Calculated properties

Formula	Space group	Functional	rms Fermi velocity [10⁵ m/s]	Intraband plasma frequency for a-axis polarisation [eV]	b-axis plasma energy ħω_p [eV]	ωp,c [eV]
hexagonal CaHf3N4	P6_3/mmc, no. 194	r²SCAN	7.00	4.99	4.99	3.79
hexagonal Y4AlN3	P6_3/mmc, no. 194	r²SCAN	5.61	4.17	4.17	1.03
cubic ThP	Fm-3m, no. 225	r²SCAN	6.97	5.68	5.68	5.68
Cu3Zn2Ga	P-3m1	r²SCAN	13.73	8.86	8.86	8.27
orthorhombic ScSn	Cmcm, no. 63	r²SCAN	4.60	2.52	2.93	5.09
ScZrPt6	P63/mmc	r²SCAN	3.68	3.52	3.52	3.75